Formula; Symmetry; System; Functional; Result
Li3MnFe4O8; P1, No. 1; -; DFT (r2SCAN); cell volume per atom 11.2 Å^3/atom
Li3PdGa; R3m, No. 160; -; DFT-PBEsol; net spin moment 0.00 μB/atom
ZnHg3Te4; P-43m; -; DFT-PBEsol; "Voigt–Reuss–Hill shear modulus 15.75 GPa; Hill Young's modulus EH 42.19 GPa; max. Γ phonon freq. (computed cell) 165.5 1/cm; energy of mixing ΔE_mix (reference states: ZnTe and HgTe, both in space group F-43m) 8.109 meV per atom; Voigt-Reuss-Hill Poisson ratio ν_VRH 0.340; speed of sound (longitudinal, polycrystalline) 2.950 km/s"
Ba2PdO2Cl2; I4/mmm, No. 139; -; DFT (r2SCAN); E_f -2.27 eV per atom
Rb3TaTe4; I-43m; -; DFT (r2SCAN); calculated minimum direct band gap 1.65 eV
Ca2HfZrN4; R-3m, No. 166; -; DFT (r2SCAN); net spin moment 0.00 μB/atom
copper vanadium selenide; P-43m, No. 215; -; DFT (r2SCAN); net spin moment 0.00 μB/atom
Cs2Mn3FeSb4; Cmme, No. 67; -; DFT (r2SCAN); E_f -0.36 eV per atom
NiZn11Ga2; C2/m, No. 12; -; DFT (r2SCAN); "D_calc 7.50 g/cc; cohesive energy 1.91 eV per atom; N(EF) 0.245 per eV per atom"
lanthanum triiodide; Cmcm, No. 63; -; HSE06+D3; net spin moment 0.00 μB/atom
Co3RhO4(OH)4; Pmc21, No. 26; spin-restricted; r2SCAN+U+rVV10; D_calc 5.20 g/cc
TiAl3; Cmmm; -; DFT-PBE; cell volume per atom 16.3 Å^3/atom